Simulation summary

PBE+U run on BiMn₄Ca₃O₁₂ (Pm) finished: conventional cell volume = 225.2 Å³, number of formula units Z = 1
SOGGA run on ScLu₃Ge₄ (Cm) finished: conventional cell volume (Z = 2) = 317.6 Å³, volume per atom = 19.85 Å³
r2SCAN meta-GGA run on CoNi7Si8 (P-1) finished: conventional cell volume = 379.2 Å³, number of atoms in the cell = 32
HSE06 hybrid DFT run on Li₃TeS₃F (R3m) finished: conventional cell volume (hexagonal axes) = 496.6 Å³, number of atoms in the cell = 24
WC run on BP (R-3m) finished: conventional cell volume (hexagonal axes) = 142.5 Å³, number of formula units Z = 6
r2SCAN+rVV10 run on CrCsCl₂F (I4/mcm) finished: conventional cell volume (20 atoms) = 473.4 Å³
MACE-MPA-0 (machine-learned potential) run on Al₄Au₃Rh₃Fe₂ (I4/mmm) (remark: doubtful: it relaxed to a cell whose proportions differ from the given one's by over 8%) finished: conventional cell volume = 349.4 Å³, number of atoms in the cell = 24
BEEF-vdW run on NbNi (P2₁/m) finished: conventional cell volume (Z = 2) = 57.92 Å³